Compound & Symmetry & Functional & S K-edge XANES first-peak cross section (BSE) [Mb] \\
\hline
Tm2CdS4 & Fd-3m & the Bethe-Salpeter equation for an X-ray absorption spectrum (on r2SCAN's bands) & 0.22 \\